Compound	Space group	Functional	Remark	Magnetic moment [μB/formula unit]
LaZr2Mo6	P-3m1	PBE	-	0.00
cubic distrontium silicide	Fm-3m	r2SCAN	-	0.00
rhombohedral ULa3Rb4Se8	R-3m	r2SCAN+rVV10	-	0.00
tetragonal Ga2Ni4AgCo	I4/mmm	HSE06	another spin order may be lower	2.04